## Ti4Fe5CoGa2 (space group Amm2)
DFT (LDA) results
average DOS within approximately ±0.4 eV of the Fermi level: 0.947 states/eV per atom
spin polarization near the Fermi level: -3.72 %
maximum local spin moment: 1.521 μ_B

## monoclinic MnCo2Pd3Ni6 (space group Pm)
DFT-PBEsol results
average DOS within approximately ±0.4 eV of the Fermi level: 1.227 states/eV per atom
spin polarization near the Fermi level: -59.94 %
maximum local spin moment: 3.405 μ_B

## rhombohedral Zr2W2C3 (space group R3m), B substitutional on C (site 2 of 3), 1 out of 12
DFT-PBEsol results
average DOS within approximately ±0.4 eV of the Fermi level: 0.363 states/eV per atom

## tetragonal NiSc (space group P4/mmm), Pt substitutional on Ni, 25% Pt doping, +3% biaxial strain in the (001) plane
WC results
average DOS within approximately ±0.4 eV of the Fermi level: 0.697 states/eV per atom